Simulation summary

At the r2SCAN+rVV10 level, RuSc2FeTe6 [R-3] shows a volume of the unit cell (hexagonal axes) of 768.9 Å³ and a number of atoms in the cell of 30.
According to DFT (r2SCAN), AlAg6 [R-3] has a unit cell volume (hexagonal axes, 21 atoms) of 355.9 Å³.
At the DFT (r2SCAN) level, CaZnN [P42/mmc] shows a unit-cell volume of 97.79 Å³ and a number of formula units Z of 2.
According to DFT (r2SCAN), barium carbonate [C2/m] has a cell volume V (20 atoms) of 313.8 Å³.
At the SOGGA11 level, CuBaGe3 [Fmm2] shows a unit-cell volume of 441.3 Å³ and a number of atoms in the cell of 20.
According to DFT (PBE), Al2RuLa3O9 [P4/mmm] has a conventional cell volume of 173.9 Å³ and a number of formula units Z of 1.
According to DFT (PBEsol), RhNi3 [P63/mmc] has a unit-cell volume of 90.59 Å³ and a number of atoms in the cell of 8.
According to r2SCAN+D4, nitronium nitrate (nitrogen(V) oxide) has a unit-cell volume (Z = 2) of 158.7 Å³.
At the PET-MAD-S 1.6 (machine-learned potential) level, Y4AsP2Se [P2/m] shows a conventional cell volume (Z = 1) of 189.2 Å³.
At the DFT (r2SCAN) level, Ti3Co4Ga [P4/mmm] shows a unit cell volume of 102.7 Å³ and a number of formula units Z of 1.
At the PET-OMAD-S (machine-learned potential) level, GaInNSb [P3m1] shows a unit cell volume (Z = 1) of 85.71 Å³.
At the DFT (r2SCAN) level, Al10Ga6B [R3m] shows a volume of the conventional unit cell (hexagonal axes) of 808.9 Å³ and a number of atoms in the cell of 51.
According to PET-MAD-S 1.6 (machine-learned potential), WTaZrC3 [P-3m1] has a unit cell volume of 137.0 Å³ and a number of formula units Z of 2.
According to PBE0, Li2WO6Te [P21/c] has a cell volume V of 491.2 Å³ and a number of formula units Z of 4.
According to GFN1-xTB (tight binding), body-centered cubic elemental ruthenium has a unit cell volume of 30.38 Å³ and a number of atoms in the cell of 2.
According to DFT (PBE), Fe7P6As [Cmc21] has a unit cell volume of 662.5 Å³ and a number of formula units Z of 4.